- LiGaVO4 (C2/m): r2SCAN+U density of states effective mass for electrons 1.9 m_0, effective DOS Nc (T = 300 K) 6.8e+19 cm^-3, energy offset of the next same-spin conduction band 0.19 eV, energy separation to the opposite-spin conduction band minimum 0.63 eV, hole effective mass mp* 3.3 m_0, valence-band density-of-states effective mass 3.9 m_0
- RbLi₂InBr₆ (R-3): r2SCAN+rVV10 density of states effective mass for electrons 0.84 m_0, effective DOS Nc (T = 300 K) 1.9e+19 cm^-3, energy separation to the next conduction band 2.39 eV, hole effective mass mp* 1.9 m_0, valence-band density-of-states effective mass 10 m_0, effective density of states for holes at room temperature 8.5e+20 cm^-3
- zinc(II) oxide (R3m): r²SCAN density of states effective mass for electrons 0.19 m_0, effective DOS Nc (T = 300 K) 2.1e+18 cm^-3, energy separation to the next conduction band 3.25 eV, hole effective mass mp* 1.9 m_0, valence-band density-of-states effective mass 3.0 m_0, effective density of states for holes at room temperature 1.3e+20 cm^-3 [expt.: ZnO (P63mc): hole mass = 0.59 m_e (overall value)]
- GdVO₃ (Pc): r2SCAN+U density of states effective mass for electrons 2.2 m_0, effective DOS Nc (T = 300 K) 8e+19 cm^-3, energy offset of the next same-spin conduction band 0.60 eV, hole effective mass mp* 3.6 m_0, valence-band density-of-states effective mass 8.0 m_0, effective density of states for holes at room temperature 5.7e+20 cm^-3
- Rb₃NaAu₂P₂ (Pm): r2SCAN+rVV10 density of states effective mass for electrons 0.43 m_0, effective DOS Nc (T = 300 K) 7.1e+18 cm^-3, energy separation to the next conduction band 0.64 eV, hole effective mass mp* 2.7 m_0, valence-band density-of-states effective mass 4.0 m_0, effective density of states for holes at room temperature 2e+20 cm^-3
- C6H17BClN (P21): r2SCAN+rVV10 density of states effective mass for electrons 1.2 m_0, effective DOS Nc (T = 300 K) 3.3e+19 cm^-3, energy separation to the next conduction band 0.37 eV, hole effective mass mp* 12 m_0, valence-band density-of-states effective mass 14 m_0, effective density of states for holes at room temperature 1.3e+21 cm^-3
- WH₂Br₆ (C2/c): r2SCAN+U+rVV10 density of states effective mass for electrons 8.5 m_0, effective DOS Nc (T = 300 K) 6.2e+20 cm^-3, energy offset of the next same-spin conduction band 0.03 eV, hole effective mass mp* 3.3 m_0, valence-band density-of-states effective mass 5.3 m_0, effective density of states for holes at room temperature 3e+20 cm^-3
- Ba2MgSnSe5 (Cmc21): r2SCAN+rVV10 density of states effective mass for electrons 0.22 m_0, effective DOS Nc (T = 300 K) 2.6e+18 cm^-3, energy separation to the next conduction band 0.85 eV, hole effective mass mp* 2.1 m_0, valence-band density-of-states effective mass 2.4 m_0, effective density of states for holes at room temperature 9.4e+19 cm^-3
- strontium metasilicate (Pna2₁): r²SCAN density of states effective mass for electrons 0.52 m_0, effective DOS Nc (T = 300 K) 9.3e+18 cm^-3, energy separation to the next conduction band 1.02 eV, hole effective mass mp* 11 m_0, valence-band density-of-states effective mass 14 m_0, effective density of states for holes at room temperature 1.3e+21 cm^-3
- C₈H₄BrN₂OTl (P2₁/c): r2SCAN+rVV10 density of states effective mass for electrons 6.4 m_0, effective DOS Nc (T = 300 K) 4e+20 cm^-3, energy separation to the next conduction band 0.00 eV, hole effective mass mp* 30 m_0, valence-band density-of-states effective mass 13 m_0, effective density of states for holes at room temperature 1.2e+21 cm^-3
- Fr₅AuPoO₂ (P4/mmm): r2SCAN+rVV10 density of states effective mass for electrons 0.40 m_0, effective DOS Nc (T = 300 K) 6.4e+18 cm^-3, energy separation to the next conduction band 1.27 eV, hole effective mass mp* 2.1 m_0, valence-band density-of-states effective mass 7.7 m_0, effective density of states for holes at room temperature 5.4e+20 cm^-3
- RbAg₂CuSe₂ (Pnnm): r2SCAN+rVV10 density of states effective mass for electrons 3.1 m_0, effective DOS Nc (T = 300 K) 1.4e+20 cm^-3, energy separation to the next conduction band 0.00 eV, hole effective mass mp* 0.71 m_0, valence-band density-of-states effective mass 1.3 m_0, effective density of states for holes at room temperature 3.8e+19 cm^-3